Calculated properties

CaYbCo4Ge4 in Cmmm; r2SCAN; mean distance from Ca to its 16 nearest neighbours: 3.147 Å